Q: What does r2SCAN+rVV10 give for triclinic Na7Sb6S13 in P-1?
A: The formation energy is -0.81 eV/atom.

Task: estimate the vdW-DF-cx result for monoclinic Re2Bi4O13 in P21.
Answer: formation energy -1.50 eV/atom